DFT results

Crystal  Space group  Functional  Result
AlAu3BaGa  Cmcm, #63  r2SCAN  density of states at the Fermi energy 0.42 per eV per atom
La4Na2OS11Ta2  P1, #1  revPBE0  computed smallest direct gap 3.154 eV
Br6HgInU  P-31c, #163  r²SCAN+U shifted to the HSE06 gap  RI (long-wavelength limit) 2.17; ion-clamped dielectric constant 4.72; index of refraction at 589 nm 1.77; long-wavelength birefringence 0.129; optical birefringence at 589 nm 0.374; direct absorption onset at α = 1 μm⁻¹ 1.38 eV
Na2SrTa2O7  I4/mmm  r2SCAN  energy separation between the two highest valence bands 0.00 eV